* manganese silicon telluride (space group P-31c, No. 163): r2SCAN+rVV10 shifted to the HSE06 gap no(589 nm) 4.04, refractive index nc at 589 nm 3.61
* C10H9BrO3 (space group P2_1, No. 4): r2SCAN+rVV10 shifted to the HSE06 gap b-axis refractive index at 589 nm 1.72, refractive index n along [100] at λ = 589 nm 1.77, refractive index along c* at a wavelength of 589 nm 1.79